- 2H-CuYO₂, Au(Cu), 1 in 8: DFT (PBEsol) ΔE_sub 0.65 eV
- rock-salt hafnium carbide [Fm3̄m], Sn(Hf), 1 in 16: DFT (r2SCAN) ΔE_sub 6.16 eV
- CuAg₅ [P3̄m1], Li(Cu), 1 in 4: TM (remark: doubtful: it includes the strain energy of another functional's geometry) ΔE_sub -0.53 eV
- CuAu₃Mg₄ [R3̄m], Ga(Au) (14-fold site), 1 in 12: PET-OMat-S (machine-learned potential) ΔE_sub 0.93 eV
- chalcopyrite CdSiAs2 [I-42d], Pd substituting for Si, 1 in 8: OFR2 (remark: doubtful: it includes the strain energy of another functional's geometry) ΔE_sub 1.42 eV
- Pd₃MgCa₂As₄ [P4̄m2], Pt(Pd) (4-fold site), 1 in 12: r2SCAN+SOC (remark: doubtful: it includes the strain energy of another functional's geometry) ΔE_sub 0.10 eV
- ordered Hg₀.₅Zn₀.₅Se [P4̄m2], As(Se), 1 in 16: N12 (remark: doubtful: it includes the strain energy of another functional's geometry) ΔE_sub 1.52 eV
- AlGa₃N₂P₂ [P3m1], O(N) (next to 1 Al and 3 Ga), 1 in 8: SevenNet-0+D3(BJ) (machine-learned potential) ΔE_sub -2.29 eV